Calculations on tetragonal Mn3Ni7Ge2 (space group I4/mmm) with r²SCAN yield a cell volume of 283.0 Å³ and a number of atoms in the cell of 24.
Calculations on orthorhombic Ca3Zn3Hg (space group Imm2) with PET-OMAD-S (machine-learned potential) yield a cell volume of 338.0 Å³, a number of atoms in the cell of 14 and a volume per atom of 24.14 Å³.